Computed values

crystal  symmetry  functional  result
TlMnCl3  R-3c  r2SCAN+U  net magnetic moment 0.00 μB/formula unit
CdMgTeSe  R3m, #160  r2SCAN+rVV10  total magnetization 0.00 μB per formula unit